First-principles data

Ca6Si2SO (C2/m) by MACE-MPA-0 (machine-learned potential) → unit-cell volume 489.8 Å³, number of atoms in the cell 20
BaMg5Hg2 (Immm) by r²SCAN → cell volume V (Z = 2) 420.8 Å³
GeSnO3 (Amm2) by PBEsol → conventional cell volume (10 atoms) 132.5 Å³, volume per atom 13.25 Å³
CuPt2ScO6 (P-1) by r²SCAN → unit cell volume 224.6 Å³, number of atoms in the cell 20
RhCo8 (I4/mmm) by SevenNet-0 (machine-learned potential) → cell volume (Z = 2) 201.6 Å³
Ca3LaIr (P4/mmm) by PBEsol → volume of the conventional unit cell 176.6 Å³, number of atoms in the cell 5
Cs3Cd2ZnAs3 (P-62m) by HSEsol → cell volume 292.5 Å³, number of formula units Z 1
Y6GaP2S3 (C2/m) by r²SCAN → unit cell volume 542.4 Å³, number of atoms in the cell 24, volume per atom 22.60 Å³
zinc-blende CdTe by LDA → unit cell volume 268.4 Å³, number of atoms in the cell 8
α-BeSO4 by PET-OMAD-S (machine-learned potential) → volume of the unit cell 143.2 Å³, number of formula units Z 2
Rb8SiGeO8 (P1) by MACE-MPA-0 (machine-learned potential) → conventional cell volume (18 atoms) 387.6 Å³
ThMn2Si2 (I4/mmm) by r²SCAN → unit cell volume 176.5 Å³, number of atoms in the cell 10